DFT results

- rhombohedral Fe-Co compound Fe2Co3 in R-3m, no. 166: r2SCAN elastic constant (C11) 375 GPa, elastic constant (C12) 117 GPa, elastic constant (C13) 100 GPa, elastic constant (C33) 403 GPa, elastic constant (C44) 105 GPa, elastic constant (C14) -35.6 GPa
- Gd2MgGe2 in P4/mbm: r2SCAN elastic constant (C11) 125 GPa, elastic constant (C12) 43.8 GPa, elastic constant (C13) 50.1 GPa, elastic constant (C33) 137 GPa, elastic constant (C44) 76.6 GPa, elastic constant (C66) 67.7 GPa
- Ag3VTe4 in P-43m: r2SCAN+rVV10 elastic constant (C11) 38.2 GPa, elastic constant (C12) 13.8 GPa, elastic constant (C44) 6.3 GPa
- Mg3Ge2 in P43212: r2SCAN (remark: elastically unstable) elastic constant (C11) 49.2 GPa, elastic constant (C12) 65.0 GPa, elastic constant (C13) 51.4 GPa, elastic constant (C33) 77.8 GPa, elastic constant (C44) 27.9 GPa, elastic constant (C66) 9.0 GPa
- orthorhombic Sr2YNi2GaO7 in Ima2, no. 46: r2SCAN+U elastic constant (C44) 52.4 GPa, elastic constant (C55) 37.1 GPa, elastic constant (C66) 40.1 GPa
- tetragonal cesium sodium selenide (CsNaSe) in P4/nmm, no. 129: r2SCAN+rVV10 elastic constant (C11) 38.7 GPa, elastic constant (C12) 8.6 GPa, elastic constant (C13) 16.8 GPa, elastic constant (C33) 32.1 GPa, elastic constant (C44) 7.7 GPa, elastic constant (C66) 16.2 GPa
- beta-Li2SO4: r2SCAN elastic constant (C44) 19.1 GPa, elastic constant (C55) 17.4 GPa, elastic constant (C66) 17.3 GPa, elastic constant (C15) -2.5 GPa, elastic constant (C25) -2.8 GPa, elastic constant (C35) 0.9 GPa
- hexagonal Ti4GaC2As in P-6m2, no. 187: r2SCAN elastic constant (C11) 254 GPa, elastic constant (C12) 114 GPa, elastic constant (C13) 103 GPa, elastic constant (C33) 282 GPa, elastic constant (C44) 125 GPa
- tetragonal Co-Ni-Pt compound CoNiPt2 in P4/mmm, no. 123: r2SCAN elastic constant (C11) 335 GPa, elastic constant (C12) 180 GPa, elastic constant (C13) 176 GPa, elastic constant (C33) 301 GPa, elastic constant (C44) 134 GPa, elastic constant (C66) 151 GPa
- rhombohedral AcH3F6 in R3m, no. 160: r2SCAN elastic constant (C11) 77.9 GPa, elastic constant (C12) 36.0 GPa, elastic constant (C13) 42.8 GPa, elastic constant (C33) 91.5 GPa, elastic constant (C44) 8.9 GPa, elastic constant (C14) -12.2 GPa
- orthorhombic YAgSeS in Cmm2, no. 35: r2SCAN elastic constant (C44) 31.5 GPa, elastic constant (C55) 28.5 GPa, elastic constant (C66) 25.3 GPa
- monoclinic Mg-Pt-Ga compound Mg3PtGa3 in C2/m, no. 12: r2SCAN elastic constant (C44) 34.9 GPa, elastic constant (C55) 58.2 GPa, elastic constant (C66) 33.0 GPa, elastic constant (C15) -2.1 GPa, elastic constant (C25) -0.8 GPa, elastic constant (C35) 4.9 GPa
- monoclinic magnesium chromium tungsten oxide (Mg2CrWO6) in P21/c, no. 14: r2SCAN+U elastic constant (C46) 2.6 GPa
- monoclinic Sc6AsS5 in C2/m, no. 12: r2SCAN elastic constant (C46) 29.5 GPa
- tetragonal Y-Ru-Pt compound Y5Ru4Pt in P4/mmm, no. 123: r2SCAN elastic constant (C11) 212 GPa, elastic constant (C12) 73.1 GPa, elastic constant (C13) 76.0 GPa, elastic constant (C33) 208 GPa, elastic constant (C44) 40.5 GPa, elastic constant (C66) 41.7 GPa
- Ca3SeS2 in Immm: r2SCAN elastic constant (C11) 110 GPa, elastic constant (C12) 22.5 GPa, elastic constant (C13) 41.6 GPa, elastic constant (C22) 128 GPa, elastic constant (C23) 22.4 GPa, elastic constant (C33) 110 GPa